{"formula": "In2Se3", "sg": "R3m", "xc": "r²SCAN", "modulus of rigidity (G) [GPa]": 13, "Young's modulus E [GPa]": 34}